First-principles data

crystal  space group  system  functional  remark  result
2H-tungsten(IV) sulfide  P6₃/mmc  C_S–Nb_W  HSE06 hybrid DFT  -  ε(−/2−) − E_v 1.12 eV; E_c − ε(−/2−) 0.39 eV
Na₂BeB₂O₅  C2/c  point defect Oᵢ  HSE06 hybrid DFT  -  ε(+/0) − E_v 0.33 eV; E_c − ε(+/0) 6.43 eV; ε(0/−) − E_v 3.22 eV; E_c − ε(0/−) 3.54 eV; ε(−/2−) − E_v 3.24 eV; E_c − ε(−/2−) 3.52 eV
CuHg₂InS₄  Pmn2₁  point defect Hᵢ  HSE06 hybrid DFT  -  ε(+/0) − E_v 0.72 eV; E_c − ε(+/0) 0.00 eV
2H-moly disulfide  P6₃/mmc  C_S–Nb_Mo  HSE06 hybrid DFT  -  ε(−/2−) − E_v 1.18 eV; E_c − ε(−/2−) 0.25 eV
KPt₂S₃  R3̄m  point defect As_S  HSE06 hybrid DFT  -  ε(+/0) − E_v 0.43 eV; E_c − ε(+/0) 1.69 eV; ε(0/−) − E_v 1.00 eV; E_c − ε(0/−) 1.12 eV
Ba₃SrZn₂W₂O₁₂  R3m  point defect V_O, site multiplicity 9, Wyckoff letter b, coordinates 0.17, 0.83, 0.08  r2SCAN with HSE06 band edges  further charges may be stable  ε(2+/0) − E_v 3.60 eV; E_c − ε(2+/0) 0.88 eV
CsLiCN₂  P2/c  point defect Sr_Cs  r2SCAN with HSE06 band edges  -  ε(+/0) − E_v 3.16 eV; E_c − ε(+/0) 0.86 eV; ε(0/−) − E_v 3.62 eV; E_c − ε(0/−) 0.40 eV
LiTaF6  R-3  interstitial F  HSE06 hybrid DFT  -  ε(+/0) − E_v 1.30 eV; E_c − ε(+/0) 7.32 eV; ε(0/−) − E_v 3.10 eV; E_c − ε(0/−) 5.51 eV
Li3BN2  P21/c  Be on B's site  HSE06 hybrid DFT  -  ε(0/−) − E_v 0.98 eV; E_c − ε(0/−) 3.72 eV
β-gallium sesquioxide  -  point defect Cuᵢ  HSE06 hybrid DFT  -  ε(2+/+) − E_v 1.33 eV; E_c − ε(2+/+) 2.88 eV; ε(+/0) − E_v 4.18 eV; E_c − ε(+/0) 0.03 eV
ZnSc₂O₄  Fd3̄m  point defect V_Sc  r2SCAN with HSE06 band edges  -  ε(2−/3−) − E_v 1.95 eV; E_c − ε(2−/3−) 2.93 eV
KAg₅S₃  P6̄2c  point defect Hᵢ  HSE06 hybrid DFT  -  ε(+/0) − E_v 1.18 eV; E_c − ε(+/0) 0.03 eV
HfSiO4  I41/amd  F on O's site next to a vacancy of O  r2SCAN meta-GGA  -  ε(3+/+) − E_v 2.34 eV; ε(+/−) − E_v 4.76 eV; ε(−/2−) − E_v 5.31 eV; ε(2−/3−) − E_v 5.84 eV
AgIn₂PSe₂  I4̄m2  point defect Sn_In  HSE06 hybrid DFT  -  ε(+/0) − E_v 0.85 eV; E_c − ε(+/0) 0.01 eV
BaAl2Te4  P4/nbm  K on Ba's site  HSE06 hybrid DFT  further charges may be stable  ε(0/−) − E_v 0.09 eV; E_c − ε(0/−) 2.17 eV
SrAl₂Se₄  Cccm  point defect Hᵢ  r2SCAN+rVV10 with HSE06 band edges  -  ε(+/−) − E_v 2.03 eV; E_c − ε(+/−) 2.07 eV
wurtzite AlN  P63mc  B on N's site  HSE06 hybrid DFT  -  ε(4+/3+) − E_v 1.23 eV; E_c − ε(4+/3+) 4.37 eV; ε(+/0) − E_v 2.00 eV; E_c − ε(+/0) 3.60 eV; ε(0/−) − E_v 2.87 eV; E_c − ε(0/−) 2.73 eV
Ca₄SiN₄  P2₁/c  point defect Hᵢ  r2SCAN with HSE06 band edges  further charges may be stable  ε(+/−) − E_v 1.51 eV; E_c − ε(+/−) 0.96 eV
Sr₂AlGeP  P2₁/m  point defect Hᵢ  r2SCAN+rVV10 with HSE06 band edges  -  ε(+/−) − E_v 0.26 eV; E_c − ε(+/−) 0.43 eV
SbP₅O₁₄  Pnma  point defect C_O, Wyckoff 8d, x = 0.12, y = 0.5, z = 0.68  r2SCAN with HSE06 band edges  -  ε(2+/+) − E_v 1.41 eV; E_c − ε(2+/+) 4.92 eV; ε(−/2−) − E_v 3.39 eV; E_c − ε(−/2−) 2.93 eV
BaZrN₂  P4/nmm  point defect Nb_Zr  HSE06 hybrid DFT  -  ε(+/0) − E_v 2.07 eV; E_c − ε(+/0) 0.00 eV
ε-silver vanadium oxide  C2/m  point defect Cl_O, site multiplicity 4, Wyckoff letter i, coordinates 0.18, 0, 0.02  HSE06 hybrid DFT  -  ε(+/0) − E_v 1.48 eV; E_c − ε(+/0) 0.41 eV
SrSnF₆  Fm3̄m  point defect Hᵢ  r2SCAN with HSE06 band edges  -  ε(+/−) − E_v 5.99 eV; E_c − ε(+/−) 2.11 eV
Nb₂PS₁₀  P2₁2₁2  point defect V_P  HSE06 hybrid DFT  -  ε(0/−) − E_v 1.16 eV; E_c − ε(0/−) 1.20 eV
CaY₂ZrO₆  R3  point defect Mg_Y, on the 3a site, fractional coordinates 0, 0, 0.22  r2SCAN with HSE06 band edges  -  ε(0/−) − E_v 1.43 eV; E_c − ε(0/−) 4.81 eV
Ca₆GaN₅  P6₃/mcm  point defect Si_Ga  r2SCAN with HSE06 band edges  -  ε(+/0) − E_v 1.60 eV; E_c − ε(+/0) 0.03 eV
amorphous O-In-Ga-Zn (14.3 at.% In, 14.3 at.% Ga and 14.3 at.% Zn, balance O)  -  point defect Clᵢ, site average  HSE06 hybrid DFT  this method failed its lab check; a learned potential made the glass  ε(+/0) − E_v 1.95 eV; E_c − ε(+/0) 0.74 eV; ε(0/−) − E_v 1.17 eV; E_c − ε(0/−) 1.52 eV; ε(+/−) − E_v 1.56 eV; E_c − ε(+/−) 1.13 eV
beta-trisilicon tetranitride  P6₃/m  Mg_Si–O_N  r2SCAN meta-GGA  -  ε(0/−) − E_v 0.27 eV
walstromite (BaCa₂Si₃O₉)  -  point defect K_Ba  HSE06 hybrid DFT  further charges may be stable  ε(+/0) − E_v 0.49 eV; E_c − ε(+/0) 6.02 eV; ε(0/−) − E_v 0.93 eV; E_c − ε(0/−) 5.58 eV
wurtzite gallium mononitride  P6₃mc  F_N–In_Ga  HSE06 hybrid DFT  -  ε(2+/0) − E_v 2.35 eV; E_c − ε(2+/0) 0.85 eV
Mg₂Ge₃O₈  C2/m  point defect Sb_Ge, 4h site at (0, 0.26, 0.5)  DD-RSH-CAM  -  ε(+/−) − E_v 6.15 eV; E_c − ε(+/−) 1.06 eV
indium tribromide  R3̄  point defect S_Br  HSE06 hybrid DFT  -  ε(3+/+) − E_v 0.63 eV; E_c − ε(3+/+) 3.17 eV; ε(+/0) − E_v 1.52 eV; E_c − ε(+/0) 2.28 eV; ε(0/−) − E_v 1.84 eV; E_c − ε(0/−) 1.96 eV